We ran r2SCAN meta-GGA on La8Ru3Rh2 [C2/m] and found that its mean Bader basin volume V_Bader of La is 28.7 Å3, its mean Bader basin volume V_Bader of Ru is 31.4 Å3 and its mean Bader basin volume V_Bader of Rh is 33.0 Å3.
We ran r2SCAN meta-GGA on Y3GaS6 [Cmc21] and found that its mean Bader basin volume V_Bader of Y is 14.7 Å3, its mean Bader basin volume V_Bader of Ga is 12.8 Å3 and its mean Bader basin volume V_Bader of S is 28.7 Å3.
We ran r2SCAN+rVV10 on Cs2HgU3S8 [Cm] and found that its mean Bader basin volume V_Bader of Cs is 39.6 Å3, its mean Bader basin volume V_Bader of Hg is 42.8 Å3, its mean Bader basin volume V_Bader of U is 19.1 Å3 and its mean Bader basin volume V_Bader of S is 33.0 Å3.
When YAu8Zn4 [I4/mmm] is calculated with r2SCAN meta-GGA, the mean Bader basin volume V_Bader of Y is 15.1 Å3, the mean Bader basin volume V_Bader of Au is 20.6 Å3 and the mean Bader basin volume V_Bader of Zn is 11.4 Å3.
When Y5Ni2Te [I4/mcm] is calculated with r2SCAN meta-GGA, the mean Bader basin volume V_Bader of Y is 19.2 Å3, the mean Bader basin volume V_Bader of Ni is 29.1 Å3 and the mean Bader basin volume V_Bader of Te is 40.2 Å3.
We ran r2SCAN+rVV10 on C17H14N2O4 [P-1] and found that its mean Bader basin volume V_Bader of C is 9.8 Å3, its mean Bader basin volume V_Bader of H is 5.3 Å3, its mean Bader basin volume V_Bader of O is 17.1 Å3 and its mean Bader basin volume V_Bader of N is 11.6 Å3.
When MnRh2Se4 [Fd-3m] is calculated with r2SCAN meta-GGA, the mean Bader basin volume V_Bader of Mn is 15.9 Å3, the mean Bader basin volume V_Bader of Rh is 15.5 Å3 and the mean Bader basin volume V_Bader of Se is 24.6 Å3.
When WPt2Ge3 [Pmc21] is calculated with r2SCAN meta-GGA, the mean Bader basin volume V_Bader of W is 15.5 Å3, the mean Bader basin volume V_Bader of Pt is 18.9 Å3 and the mean Bader basin volume V_Bader of Ge is 14.1 Å3.